Simulation summary

tetragonal SrYRu2Ge2 in No. 99 (on the lattice of SrCaRu2Ge2) was studied in r²SCAN, where its mean distance to the nearest neighbour equals 2.689 Å and its mean distance from the Y site to its 9 nearest neighbours equals 3.032 Å. ZrAgZn in P-62m (+3.6% shear strain between [0001] and [1-100]) was studied in r²SCAN, where its mean distance to the nearest neighbour equals 2.690 Å, its shortest distance from Ag to its first shell of neighbours equals 2.611 Å and its longest distance from Ag to its first shell of neighbours equals 2.968 Å. Within r²SCAN, tetragonal Ba2SnGeO6 in No. 123 (on the lattice of Ba2SnPbO6) is found to have a mean distance to the nearest neighbour of 2.209 Å and a mean distance from the Ge site to its 6 nearest neighbours of 2.049 Å. Within r²SCAN, a (11-20) slab of rhombohedral AuIn2Sn2Sb in No. 166 (5.4 Å film) is found to have a mean distance to the nearest neighbour of 2.841 Å, a distance between the film's outermost nuclei of 2.733 Å and a shortest distance between two atoms of 2.727 Å. pyroxene-type BiGaO3 (+2.4% uniaxial strain along [001], other dimensions held) was studied in r²SCAN, where its mean distance to the nearest neighbour equals 1.923 Å, its shortest distance from Ga to its first shell of neighbours equals 1.856 Å and its longest distance from Ga to its first shell of neighbours equals 1.872 Å. WRu2Co in Pmm2 (on the lattice of NbRu2Co) was studied in r²SCAN, where its mean distance to the nearest neighbour equals 2.639 Å and its mean distance from the W site to its 12 nearest neighbours equals 2.681 Å. Within r²SCAN, a (001) slab of monoclinic W3Mo2Ge2Si8 in No. 12 (11.4 Å film) is found to have a mean distance to the nearest neighbour of 2.540 Å, a distance between the film's outermost nuclei of 9.239 Å and a shortest distance between two atoms of 2.505 Å. Within r²SCAN, wurtzite CdS (+3% uniaxial strain along [0001], other dimensions held) is found to have a mean distance to the nearest neighbour of 2.570 Å, a shortest distance from S to its first shell of neighbours of 2.570 Å and a longest distance from S to its first shell of neighbours of 2.586 Å. A (100) slab of monoclinic In3Al2AsSb4 in No. 5 (5.0 Å film) was studied in HSE06, where its mean distance to the nearest neighbour equals 2.690 Å, its distance between the film's outermost nuclei equals 5.530 Å and its shortest distance between two atoms equals 2.471 Å. The (110) surface of Bi3InSe6 in Cmc21 (8.9 Å film) was studied in HSE06, where its mean distance to the nearest neighbour equals 2.657 Å, its distance between the film's outermost nuclei equals 7.992 Å and its shortest distance between two atoms equals 2.554 Å. hexagonal WSe2 in No. 187 (+3.6% shear strain between [11-20] and [1-100]) was studied in r2SCAN+rVV10, where its mean distance to the nearest neighbour equals 2.520 Å, its shortest distance from Se to its first shell of neighbours equals 2.520 Å and its longest distance from Se to its first shell of neighbours equals 2.548 Å. Within r2SCAN+D3(BJ), CdI2-type HfSe2 (-2.4% uniaxial strain along [11-20], other dimensions held) is found to have a mean distance to the nearest neighbour of 2.646 Å, a shortest distance from Se to its first shell of neighbours of 2.646 Å and a longest distance from Se to its first shell of neighbours of 2.664 Å.